{"formula": "ZrSi2 on CdTe(001)", "xc": "r²SCAN with HSE06 band edges", "remark": "this method failed a lab check: a barrier's change between two contacts on one III–V crystal; this method failed a lab check: a barrier's change between two nitrides or other such compounds on Si or Ge", "Schottky barrier height for electrons [eV]": 0.51, "Schottky barrier height for holes [eV]": 0.74}
{"formula": "C in place of As at the interface of Ag(110) on GaAs(110)", "case": "2.2×10¹⁴ per cm²", "xc": "r2SCAN meta-GGA", "remark": "a lone dopant may differ; an idealized interface; this method failed its lab check on Si and Ge", "electron Schottky barrier height [eV]": 0.77, "p-type Schottky barrier height [eV]": 0.19}
{"formula": "Co2Si/GaN(000-1)", "xc": "r²SCAN with HSE06 band edges", "remark": "this method failed its lab check", "Schottky barrier height for electrons [eV]": 1.07, "Schottky barrier height for holes [eV]": 2.08}
{"formula": "Zr5Te4/AlGaN2(10-10)", "xc": "r²SCAN with HSE06 band edges", "remark": "this method failed its lab check", "Schottky barrier height for electrons [eV]": 1.48, "Schottky barrier height for holes [eV]": 2.70}
{"formula": "WGe2 on AlGaN2(0001)", "xc": "r²SCAN with HSE06 band edges", "remark": "this method failed its lab check", "Schottky barrier height for electrons [eV]": 1.46, "Schottky barrier height for holes [eV]": 2.73}
{"formula": "orthorhombic PtGe2(101) contact on cubic KCl(100)", "xc": "r²SCAN+rVV10 with HSE06 band edges", "remark": "this method failed a lab check: a barrier's change between two metals on one substrate", "Schottky barrier height for electrons [eV]": 2.48, "Schottky barrier height for holes [eV]": 4.12}
{"formula": "cubic Pt(100) contact on tetragonal ZnP2(001)", "xc": "r²SCAN+rVV10 with HSE06 band edges", "remark": "this method failed a lab check: a barrier's change between two metals on one substrate", "Schottky barrier height for electrons [eV]": 0.96, "Schottky barrier height for holes [eV]": 1.17}
{"formula": "interface of Ti3SiC2(0001) on 4H-SiC(0001)", "xc": "r2SCAN meta-GGA", "remark": "the cell has a built-in field; an idealized interface; this method failed its lab check on Si and Ge", "electron Schottky barrier height [eV]": 1.03, "p-type Schottky barrier height [eV]": 1.57}
{"formula": "Rh(111)/LiNbO3(11−20) (lithium niobate type)", "xc": "r²SCAN+rVV10 with HSE06 band edges", "Schottky barrier height for electrons [eV]": 1.40}
{"formula": "Ru(0001)/HfSiO4(101) (zircon type)", "xc": "r²SCAN+rVV10 with HSE06 band edges", "Schottky barrier height for electrons [eV]": 3.68}
{"formula": "trigonal Sb2Te(0001) contact on orthorhombic Si2N2O(100)", "xc": "r²SCAN+rVV10 with HSE06 band edges", "remark": "this method failed a lab check: a barrier's change between two metals on one substrate", "Schottky barrier height for electrons [eV]": 3.31, "Schottky barrier height for holes [eV]": 3.34}
{"formula": "Pd(001) on Al2O3(100) (β-gallia structure)", "xc": "r²SCAN+rVV10 with HSE06 band edges", "Schottky barrier height for electrons [eV]": 3.11}
{"formula": "cubic YP(100) contact on cubic BeSe(110)", "xc": "r²SCAN+rVV10 with HSE06 band edges", "remark": "this method failed a lab check: a barrier's change between two metals on one substrate", "Schottky barrier height for electrons [eV]": 1.36, "Schottky barrier height for holes [eV]": 1.98}
{"formula": "NbGa3/InGaAs2(001)", "xc": "r²SCAN with HSE06 band edges", "remark": "this method failed its lab check", "Schottky barrier height for electrons [eV]": 0.00, "Schottky barrier height for holes [eV]": 0.52}
{"formula": "Cr3Ge/GaN(10-10)", "xc": "r²SCAN with HSE06 band edges", "remark": "this method failed its lab check", "Schottky barrier height for electrons [eV]": 1.10, "Schottky barrier height for holes [eV]": 2.06}
{"formula": "cubic Au(111) contact on orthorhombic Ba2ZnSb2(010)", "xc": "r²SCAN+rVV10 with HSE06 band edges", "remark": "this method failed a lab check: a barrier's change between two metals on one substrate", "Schottky barrier height for electrons [eV]": 0.335, "Schottky barrier height for holes [eV]": 0.280}
{"formula": "a-B0.7Ge0.3O1.65–GaN interface", "xc": "r²SCAN with hybrid band edges", "remark": "a learned potential made the glass; this method failed a lab check: barrier for electrons", "electron injection barrier [eV]": 2.947}
{"formula": "TiAl(101)/LaAlO3(11−20) (rhombohedral perovskite type)", "xc": "r²SCAN+rVV10 with HSE06 band edges", "Schottky barrier height for electrons [eV]": 1.02}
{"formula": "cubic ThSe(100) contact on tetragonal HfSiO4(110)", "xc": "r²SCAN+rVV10 with HSE06 band edges", "remark": "this method failed a lab check: a barrier's change between two metals on one substrate", "Schottky barrier height for electrons [eV]": 1.51, "Schottky barrier height for holes [eV]": 5.78}
{"formula": "cubic ScAl3(100) contact on rhombohedral CaCN2(01-12)", "xc": "r²SCAN+rVV10 with HSE06 band edges", "remark": "this method failed a lab check: a barrier's change between two metals on one substrate", "Schottky barrier height for electrons [eV]": 1.56, "Schottky barrier height for holes [eV]": 3.29}
{"formula": "Yb/ZnSe(110)", "xc": "r²SCAN with HSE06 band edges", "remark": "this method failed a lab check: a barrier's change between two contacts on one III–V crystal; this method failed a lab check: a barrier's change between two nitrides or other such compounds on Si or Ge", "Schottky barrier height for electrons [eV]": 0.304, "Schottky barrier height for holes [eV]": 1.99}
{"formula": "a-AlO1.29N0.14–1L-MoTe2 interface", "xc": "r²SCAN with hybrid band edges", "remark": "a learned potential made the glass; this method failed its lab check", "electron injection barrier [eV]": 1.384, "hole injection barrier [eV]": 3.723}
{"formula": "cubic Ag(110) contact on rhombohedral RbSmS2(10-14)", "xc": "r²SCAN+rVV10 with HSE06 band edges", "remark": "this method failed a lab check: a barrier's change between two metals on one substrate; 4f levels left out", "Schottky barrier height for electrons [eV]": 0.669, "Schottky barrier height for holes [eV]": 2.42}
{"formula": "Ag(001)/SnO2(110) (rutile type)", "xc": "r²SCAN+rVV10 with HSE06 band edges", "Schottky barrier height for electrons [eV]": -0.32, "measured": "Ag on SnO2: Schottky barrier for electrons = 0.65 eV (298 K, photoresponse)"}
{"formula": "Cu(111)/1L-WSSe (S side down)", "xc": "r²SCAN+rVV10 with HSE06 band edges", "remark": "this method failed a lab check: a barrier's change between two contacts, against spectra", "Schottky barrier height for electrons [eV]": 0.401, "Schottky barrier height for holes [eV]": 1.53}
{"formula": "cubic NiSi2(110) contact on orthorhombic Sr2GeSe4(010), lattice match 2", "xc": "r²SCAN+rVV10 with HSE06 band edges", "remark": "this method failed a lab check: a barrier's change between two metals on one substrate", "Schottky barrier height for electrons [eV]": 1.29, "Schottky barrier height for holes [eV]": 1.34}
{"formula": "CuPd(110)/SrO-terminated SrTiO3(001) (cubic perovskite type)", "xc": "r²SCAN+rVV10 with HSE06 band edges", "Schottky barrier height for electrons [eV]": 1.47}
{"formula": "HfSiS/1L-phosphorene", "xc": "r²SCAN+rVV10 with HSE06 band edges", "remark": "this method failed a lab check: a barrier's change between two contacts, against spectra", "Schottky barrier height for electrons [eV]": 0.788, "Schottky barrier height for holes [eV]": 0.73}
{"formula": "Cr(110)/HfO2(110) (polar orthorhombic hafnia structure)", "xc": "r²SCAN+rVV10 with HSE06 band edges", "Schottky barrier height for electrons [eV]": 1.86}
{"formula": "TiGe2 on CdSe(10-10)", "xc": "r²SCAN with HSE06 band edges", "remark": "this method failed a lab check: a barrier's change between two contacts on one III–V crystal; this method failed a lab check: a barrier's change between two nitrides or other such compounds on Si or Ge", "Schottky barrier height for electrons [eV]": -0.165, "Schottky barrier height for holes [eV]": 1.58}
{"formula": "I41md TaAs(001) on P213 RuGe(100)", "xc": "r²SCAN+rVV10 with HSE06 band edges", "remark": "this method failed a lab check: a barrier's change between two metals on one substrate", "Schottky barrier height for electrons [eV]": 0.32}
{"formula": "cubic HfW2(100) contact on cubic MnSe(100)", "xc": "r²SCAN+rVV10 with HSE06 band edges", "remark": "this method failed a lab check: a barrier's change between two metals on one substrate", "Schottky barrier height for electrons [eV]": 1.10, "Schottky barrier height for holes [eV]": 1.10}